r2SCAN gives Pt8B2P (C2/m) a DOS at EF with SOC of 0.42 per eV per atom and an E_coh (SOC) of 5.40 eV per atom.
r2SCAN gives Sr₆BiAl(BO₃)₆ (R3̄, no. 148) an absolute value of the nuclear quadrupole coupling constant of bismuth of 78.5 MHz, a frequency of the uppermost Bi NQR line of 13.1 MHz, an electric field gradient Vzz at Al of 0.14 ×10²¹ V/m², an EFG asymmetry parameter η at the Al site of 0.00, an absolute value of the nuclear quadrupole coupling constant of aluminum of 0.497 MHz and a frequency of the uppermost Al NQR line of 0.149 MHz.
r2SCAN+U gives Tm2Cu(SO4)2(TeO3)2 (P-1) an average partial charge on thulium by Bader partitioning of 2.32 e, an average partial charge on copper by Bader partitioning of 1.27 e, an average partial charge on tellurium by Bader partitioning of 2.43 e, an average partial charge on sulfur by Bader partitioning of 4.09 e and an average partial charge on oxygen by Bader partitioning of -1.35 e.
r2SCAN+rVV10 gives Bi4As3Se (Pm) an unscreened Drude plasma energy of 4.43 eV, a smallest principal value of unscreened ħω_p of 3.65 eV, a plasmonic quality factor −ε1/ε2 at 633 nm of 0.43, an opaque-surface solar absorptance α_sol of 29 %, a luminous transmittance of a 10 nm thick film of 8 % and an average interband ε₂ between 800 and 2500 nm of 48.
HSE06 predicts that aluminum on the zirconium site in ZrSnF₆ (P2/c, no. 13) has a transition level ε(-/+) measured from the VBM of 1.52 eV and a transition level ε(-/+) measured down from the CBM of 3.51 eV.
r2SCAN+U+rVV10 gives Cs₃CoCl₅ (Pnma, no. 62) an E_f of -1.92 eV per atom.
r2SCAN gives La₈Co₄In (C2/m, no. 12) a site-resolved magnetic moment (In) of 0.05 μ_B.
PET-OMat-S (machine-learned potential) predicts that NaTlIn2ICl3 (Pm) (remark: without LO-TO splitting) has a highest-frequency Γ mode without LO–TO splitting of 190 cm⁻¹.
r2SCAN+rVV10 gives Cs₃RhCl₆ (C2/m, no. 12) a dE_g/dP of 22.4 meV/GPa, a computed hydrostatic deformation potential of the gap (dE_g/dlnV) of -0.44 eV, a computed V(∂Eg^dir/∂V) of -0.69 eV and a modulus of hydrostatic compression of 19.9 GPa.
HSE06 predicts that silver at an interstitial site in non-crystalline Ga₂O₃ (mean over sites) (remark: this method failed its lab check; a learned potential made the glass; only 1 of 6 sites gave a value) has a transition level ε(0/+) measured from the VBM of 3.95 eV, a transition level ε(0/+) measured down from the CBM of -0.16 eV, a transition level ε(-/0) measured from the VBM of 2.74 eV and a transition level ε(-/0) measured down from the CBM of 1.05 eV.
LDA predicts that CsAuH₂ (R3̄m, no. 166) has a computed band gap Eg of 2.90 eV.
r2SCAN predicts that Al₆(BO₃)₅F₃ (P6₃/m, no. 176) (at 600 K) has a lattice contribution to the thermal conductivity along a within one grain of size 100 nm of 4.4 W/m-K, a lattice thermal conductivity along the b axis within a single 100 nm grain of 4.4 W/m-K and a phonon thermal conductivity in the c direction inside one 100 nm grain of 8.5 W/m-K.
PBEsol predicts that LaSc₃As₄ (Cmmm, no. 65) has a V/N of 22.0 Å^3/atom.
r2SCAN gives CsAl₂Br₆F (Pa3̄, no. 205) a computed band gap Eg of 5.08 eV.
HSE06+SOC predicts that conduction electrons in CdSnGeAsP (P1, no. 1) has a thermopower at 600 K for a doping level of 1e+18 cm⁻³ of -64 μV/K, a thermopower at 600 K for a doping level of 1e+19 cm⁻³ of -113 μV/K, a thermopower at 600 K for a doping level of 1e+20 cm⁻³ of -146 μV/K and a thermopower at 600 K for a doping level of 1e+21 cm⁻³ of -56 μV/K.
r2SCAN predicts that Pd₇SnP₂ (I4/mmm, no. 139) has a Pd 4d projected DOS at the Fermi level (states/eV per Pd atom) of 0.38, a Sn 5s projected DOS at the Fermi level (states/eV per Sn atom) of 0.071, a Sn 5p projected DOS at the Fermi level (states/eV per Sn atom) of 0.43 and a P 3p projected DOS at the Fermi level (states/eV per P atom) of 0.52.
r2SCAN predicts that CaNb₂O₄ (Cmcm, no. 63) has a bulk modulus B of 188 GPa.
r2SCAN gives HfSnO₄ (I4₁md, no. 109) a 11 component of the elastic stiffness tensor in Voigt notation of 435 GPa, a 12 component of the elastic stiffness tensor in Voigt notation of 21.2 GPa, a 13 component of the elastic stiffness tensor in Voigt notation of 157 GPa, a 33 component of the elastic stiffness tensor in Voigt notation of 433 GPa, a 44 component of the elastic stiffness tensor in Voigt notation of 104 GPa and a 66 component of the elastic stiffness tensor in Voigt notation of 41.2 GPa.
r2SCAN predicts that the 6H-SiC(0001)/ZrPt₃ interface has an energy per unit interface area of 1.29 J/m^2.
PBEsol predicts that CaZnSi₂ (R3̄m, no. 166) (remark: doubtful) has a DOS near EF (about ±0.2 eV) of 0.382 states/eV per atom.
r2SCAN gives BaZn₂F₇ (P2₁/c, no. 14) a DOS at EF of 0.43 per eV per atom.
r2SCAN gives Sc₂SbO₂ (I4/mmm, no. 139) a D_calc of 4.863 g/cm³, an average nearest-neighbor distance ⟨dNN⟩ of 2.331 angstrom, a unit-cell edge length a of 3.634 angstrom, a unit cell dimension c of 12.60 angstrom and a mean distance d_avg of the 4 nearest atoms from the Sc site of 2.077 angstrom.
r2SCAN shifted to the HSE06 gap predicts that Hg₂Mo₂O₇ (P1̄, no. 2) has a n(589 nm) at 52° from the a axis of 2.30, a n(589 nm) at 9° from the b axis of 2.44 and a principal index of refraction at λ = 589 nm with vibration direction 33° from c of 2.83.
r2SCAN predicts that LiTi₅N₆ (C2/m, no. 12) (spin-orbit: if heavy) has an electrical resistivity of a square nanowire 8 nm wide at 300 K (r2SCAN, with any SOC correction) of 33.6 uOhm cm.
r2SCAN+rVV10 predicts that SrZnSnSe4 (Ama2) has a 44 component of the elastic stiffness tensor in Voigt notation of 26.0 GPa, a 55 component of the elastic stiffness tensor in Voigt notation of 16.6 GPa and a 66 component of the elastic stiffness tensor in Voigt notation of 13.6 GPa.
r2SCAN with HSE06 band edges gives Mg on Ga's site in Sc3GaO6 (R-3) (site 3b at 0 0 0.5, in the growth that favours it most) (remark: further charges may be stable) a defect formation enthalpy with the Fermi energy at midgap of -0.12 eV.
PBEsol predicts that KCdSb (P63/mmc) has a bulk modulus B of 24 GPa.
optB86b-vdW predicts that Ru2Si (P-62m) has a DOS near EF (about ±0.2 eV) of 0.749 states/eV per atom.
GW (G0W0 from r2SCAN) gives monoclinic YAM (start: r²SCAN) a computed band gap Eg of 6.83 eV.
r2SCAN+rVV10 with HSE06 band edges gives fluorine on the selenium site in SiSe₂ (silicon diselenide) (I4̄2d, no. 122) (in the growth that favours it most) an E_form at the VBM (q = +1) of 0.27 eV, an E_form at the VBM (q = 0) of 1.65 eV and an E_form at the VBM (q = -1) of 3.60 eV.
HSE06+SOC predicts that hole-type charge carriers in BiInTa₂O₈ (P1̄, no. 2) (remark: The holes are so heavy that they may hop rather than move in bands, which the calculation assumes) has a maximum PF/τ at 300 K of 9.1 ×10¹⁰ W/(m K² s), a maximum PF/τ at 600 K of 10 ×10¹⁰ W/(m K² s) and a maximum PF/τ at 900 K of 10 ×10¹⁰ W/(m K² s).
Experimentally, NbSi2 (phase not stated) has a band gap of 0 eV (metallic, no gap). HSE03 predicts that C11b NbSi2 (I4/mmm) has a computed band gap Eg of 0.00 eV.